First-principles data

formula  symmetry  method  spectral position of the reflectivity minimum [nm]  reflectivity at the dip [%]
Cs2Sn2Sb2Te  C2/m  r2SCAN+rVV10  590  27
tetragonal Y₄CSe₃  I4/mmm  r²SCAN  680  13